HfTiV<sub>2</sub>O<sub>8</sub> (Immm, no. 71) by GGA-PBE -> conventional cell volume 261.2 Å³, number of formula units Z 2
zinc-blende cadmium telluride by r²SCAN -> conventional cell volume 282.0 Å³, number of formula units Z 4
α-manganese arsenide by optB88-vdW -> conventional cell volume (Z = 2) 63.17 Å³, volume per atom 15.79 Å³
chalcopyrite CuAlS2 (I-42d) by r²SCAN+rVV10 -> conventional cell volume (Z = 4) 290.4 Å³
VNiP<sub>2</sub>S<sub>6</sub> (C2, no. 5) by rVV10 -> conventional cell volume (20 atoms) 386.6 Å³
VTaO<sub>4</sub> (P2<sub>1</sub>/c, no. 14) by r²SCAN -> conventional cell volume (Z = 2) 132.9 Å³, volume per atom 11.07 Å³
SiSe<sub>2</sub> (silicon diselenide) (I-42d, no. 122) by r²SCAN+D3(BJ) -> conventional cell volume (Z = 4) 304.7 Å³
InGa3P3Sb (Pm) by SCAN0 -> conventional cell volume 185.4 Å³, number of atoms in the cell 8
ordered W<sub>0.5</sub>Mo<sub>0.5</sub>Te<sub>2</sub> (P-6m2, no. 187) by r²SCAN+rVV10 -> conventional cell volume (6 atoms) 154.8 Å³, volume per atom 25.81 Å³
CaPbTi<sub>2</sub>O<sub>6</sub> (P4mm, no. 99) by GGA-PBEsol -> conventional cell volume (Z = 1) 120.8 Å³, volume per atom 12.08 Å³
Cd<sub>5</sub>Cu (P4/mmm, no. 123) by TM -> conventional cell volume 113.6 Å³, number of formula units Z 1, volume per atom 18.94 Å³
PdH (palladium hydride) (Fm-3m, no. 225) by GGA-PBEsol -> conventional cell volume 67.52 Å³, number of formula units Z 4, volume per atom 8.440 Å³
BaMoSbO<sub>6</sub> (P312, no. 149) by GGA-PBEsol -> conventional cell volume 139.4 Å³, number of formula units Z 1
Fe<sub>9</sub>(OH)<sub>27</sub>·5H<sub>2</sub>O (P1, no. 1) by r²SCAN+U+rVV10 -> conventional cell volume 627.9 Å³, number of atoms in the cell 78
Si<sub>5</sub>B<sub>2</sub>S (I-42m, no. 121) by GGA-PBE -> conventional cell volume (16 atoms) 253.0 Å³, volume per atom 15.81 Å³
Cd<sub>2</sub>HgTe<sub>3</sub> (P3m1, no. 156) by DFT-LDA -> conventional cell volume 196.8 Å³, number of formula units Z 1
ordered Hf<sub>0.5</sub>Ti<sub>0.5</sub>O<sub>2</sub> (P2<sub>1</sub>/m, no. 11) by SevenNet-l3i5 (machine-learned potential) -> conventional cell volume 141.3 Å³, number of atoms in the cell 12
VSe<sub>2</sub> (vanadium diselenide) (P6<sub>3</sub>mc, no. 186) by HSE06+D3(BJ) -> conventional cell volume (6 atoms) 115.6 Å³
Co<sub>2</sub>AgAl (Fmmm, no. 69) by GGA-PBEsol (remark: doubtful: it relaxed to a cell whose proportions differ from the given one's by over 8%) -> conventional cell volume (16 atoms) 202.1 Å³, volume per atom 12.63 Å³
double perovskite Cs<sub>2</sub>CuSbCl<sub>6</sub> by HSEsol -> conventional cell volume (40 atoms) 1094 Å³
Sc<sub>3</sub>Pt<sub>2</sub>Mg (P4/mmm, no. 123) by r²SCAN -> conventional cell volume 115.6 Å³, number of formula units Z 1, volume per atom 19.27 Å³
Pt<sub>4</sub>Si<sub>3</sub>Ge (Pm, no. 6) by PET-OMAD-S (machine-learned potential) -> conventional cell volume 121.5 Å³, number of formula units Z 1
K3Sc3PoSe5 (Cm) by r²SCAN -> conventional cell volume 660.7 Å³, number of atoms in the cell 24
SnPb<sub>5</sub>Te<sub>6</sub> (P-31m, no. 162) by GFN1-xTB (tight binding) -> conventional cell volume (Z = 1) 351.0 Å³